Simulation summary

r2SCAN meta-GGA predicts that Mg4Pd2AgAu in R-3m has an imaginary part of the interband dielectric function at 3 eV of 6.0 and an imaginary part of the interband dielectric function at 5 eV of 2.8.
DFT (PBEsol) predicts that the (010) surface of Nb4W3 in Cm (6.4 Å film) has a surface energy of 3.47 J m⁻².
HSE06 hybrid DFT predicts that Sr2TbRuO6 in P21/c (remark: 4f levels left out) has a calculated band-gap energy of 2.40 eV.
r²SCAN + spin-orbit coupling gives BaSiSe$_3$ in C2/m a valence-band spin splitting of 0.00 meV, a spin-splitting parameter α of the valence band of 0.00 eV Å, a CB spin splitting of 0.00 meV and a spin-splitting parameter α of the conduction band of 0.00 eV Å.